rev-vdW-DF2 predicts that NiScGa2S5 (P3m1) has a cell volume (Z = 1) of 178.8 Å³.
PET-OMat-S (machine-learned potential) predicts that tetragonal Ba2Sr2Ga12AlIn3 (I4mm, tetragonal) has a unit cell volume of 970.2 Å³ and a number of atoms in the cell of 40.
r²SCAN+rVV10 gives orthorhombic Nb3Mo3RhAl (Pmm2, orthorhombic) a cell volume V (Z = 1) of 129.5 Å³ and a volume per atom of 16.19 Å³.
SevenNet-0 (machine-learned potential) gives InGa3PSb3 (P3m1) a unit cell volume (8 atoms) of 233.2 Å³ and a volume per atom of 29.15 Å³.
SevenNet-l3i5 (machine-learned potential) gives Ir4Pt2CoNiSi8 (Cm) a conventional cell volume of 453.9 Å³ and a number of formula units Z of 2.
MACE-MPA-0 (machine-learned potential) predicts that NpAu2Si2 (I4/mmm) has a cell volume V (Z = 2) of 186.8 Å³.
r2SCAN predicts that orthorhombic lithium magnesium germanate (Li2MgGeO4) (Pmn2_1, orthorhombic) has a cell volume V of 171.7 Å³ and a number of atoms in the cell of 16.
r2SCAN gives Co3S4 (C2/m) a cell volume V (Z = 2) of 203.7 Å³.
PBEsol predicts that SiGe (P3m1) has a unit-cell volume of 169.8 Å³ and a number of formula units Z of 4.
r2SCAN gives cubic MoSi (Pm-3m, cubic) a unit cell volume (2 atoms) of 27.80 Å³ and a volume per atom of 13.90 Å³.
PBEsol gives rhombohedral ordered Hg0.2Zn0.8S (R3m, rhombohedral) a cell volume V (hexagonal axes) of 611.2 Å³ and a number of atoms in the cell of 30.
PET-OMAD-S (machine-learned potential) gives cubic Ru4Hf3Si (Im-3m, cubic) a volume of the conventional unit cell of 246.3 Å³ and a number of formula units Z of 2.
HSE06 predicts that In3GaNP2As (Pm) has a volume of the conventional unit cell of 175.4 Å³ and a number of formula units Z of 1.
PBEsol predicts that CsLiCdTeSe (C2221) has a conventional cell volume (Z = 4) of 604.7 Å³.
HSE06 predicts that tetragonal Ce4Mn4Si3Ge (I4mm, tetragonal) has a volume of the unit cell of 441.3 Å³, a number of atoms in the cell of 24 and a volume per atom of 18.39 Å³.
HSE06 gives CrMnRh4Al2 (P4/mmm) a volume of the conventional unit cell of 108.5 Å³ and a number of formula units Z of 1.